At the r²SCAN+rVV10 level, Sb2Te2Se on SnS2 shows an adhesion energy of 13.60 meV/Å^2, an interlayer separation of 3.504 Å and an interface dipole (ID) of -0.158 eV.
At the r²SCAN+rVV10 level, PtSeTe on SnS shows an adhesion energy of 19.40 meV/Å^2, an interlayer separation of 3.478 Å and an interface dipole (ID) of 0.05 eV.
According to r²SCAN+rVV10, monolayer BiTeCl stacked on monolayer InSe has an adhesion energy of 9.71 meV/Å^2 and an interface dipole (ID) of 0.005 eV.
At the r²SCAN+rVV10 level, monolayer BiITe stacked on monolayer ZrSSe shows an adhesion energy of 12.74 meV/Å^2, an interlayer separation of 3.531 Å and an interface dipole (ID) of -0.138 eV.
According to r²SCAN+rVV10, MoO3 on CdI2 (remark: unreliable, as it has next to no gap) has an adhesion energy of 7.51 meV/Å^2, an interlayer separation of 3.21 Å and an interface dipole (ID) of 0.391 eV.